DFT results

Task: estimate the r²SCAN result for SrCaTi4O10 in P1 (-2% biaxial strain in the (100) plane).
Answer: mean electron mass 1.21 m_e

Task: estimate the r²SCAN result for Rb3KIn4Bi4H4 in R3m (on the lattice of Rb3KIn4Sb4H4).
Answer: mean electron mass 0.04 m_e

Q: What does r²SCAN give for La<sub>2</sub>O<sub>2</sub>Se in No. 194?
A: The mean electron mass is 0.96 m_e.

Q: What does r2SCAN+U+rVV10 give for Cr<sub>3</sub>I<sub>7</sub>Te in No. 156?
A: The mean electron mass is 0.81 m_e.

Q: What does r2SCAN+rVV10 give for Cl<sub>2</sub>DyErGe in No. 156?
A: The mean electron mass is 0.28 m_e.

Q: What does r²SCAN give for CaHf<sub>7</sub>O<sub>15</sub> in No. 2?
A: The mean electron mass is 6.00 m_e.

Q: What does r²SCAN give for Ca<sub>2</sub>Ge<sub>2</sub>InLi in No. 62?
A: The mean electron mass is 0.31 m_e.

Q: What does r²SCAN give for KMo<sub>2</sub>O<sub>8</sub>Yb in No. 60?
A: The mean electron mass is 15.00 m_e.